Crystal  Symmetry  Theory  Remark  Result
Ni7Fe22O40  P2  r2SCAN+U  -  conventional cell volume 732.8 Å³; number of atoms in the cell 69
La4AgTe2Se  P2/m  r2SCAN+rVV10  -  volume of the conventional unit cell 253.1 Å³; number of atoms in the cell 8
HfVCN  P4/mmm  PBEsol  doubtful  unit cell volume (Z = 1) 41.76 Å³
Ti8Al  Cmcm  r²SCAN  -  volume of the unit cell 612.4 Å³; number of atoms in the cell 36; volume per atom 17.01 Å³
ZrRh6Al  P4/mmm  r²SCAN  -  unit cell volume 115.9 Å³; number of atoms in the cell 8
VFe5AlSi  P4/nmm  PBE  -  unit cell volume 179.8 Å³; number of formula units Z 2
Sc2GaN3  Pmmm  PET-OMat-S (machine-learned potential)  -  volume of the conventional unit cell 132.7 Å³; number of atoms in the cell 12
GeHf2N4  I-42d  PBE  -  volume of the unit cell (Z = 4) 364.5 Å³